Computed values

With r2SCAN, we obtain for the lanthanum yttrium tantalum oxide La2YTaO7 (Cmcm) a nearest neighbours (Ta–O) of 1.98 Å, a nearest neighbours (Y–O) of 2.33 Å and a nearest neighbours (La–O) of 2.35 Å. Calculations on C24H24MnN2O8 (P-1) with r²SCAN+rVV10 yield a nearest neighbours (H–O) of 0.98 Å, a nearest neighbours (H–C) of 1.08 Å, a nearest neighbours (C–O) of 1.26 Å, a nearest neighbours (N–C) of 1.34 Å, a nearest neighbours (C–C) of 1.38 Å and a nearest neighbours (Mn–O) of 2.17 Å. With r²SCAN+rVV10, we obtain for La3P2S (Immm) a nearest neighbours (La–P) of 2.97 Å and a nearest neighbours (La–S) of 2.99 Å. Calculations on the palladium platinum antimonide Pd9PtSb2 (P4/mmm) with r2SCAN yield a nearest neighbours (Pd–Sb) of 2.75 Å, a nearest neighbours (Pd–Pd) of 2.80 Å and a nearest neighbours (Pd–Pt) of 2.80 Å. With r2SCAN, we obtain for the scandium tin sulfide Sc6SnS3 (P2_1/m) a nearest neighbours (Sc–S) of 2.49 Å and a nearest neighbours (Sc–Sn) of 2.96 Å. Calculations on NiGaO3 (P-1) with r²SCAN+U yield a nearest neighbours (Ni–O) of 1.88 Å and a nearest neighbours (Ga–O) of 1.89 Å. With r2SCAN, we obtain for the La-Y compound La3Y2 (P-3m1) a nearest neighbours (La–Y) of 3.67 Å. Calculations on HfZr3Zn4 (P4/mmm) with r2SCAN yield a nearest neighbours (Hf–Zn) of 2.84 Å and a nearest neighbours (Zr–Zn) of 2.87 Å.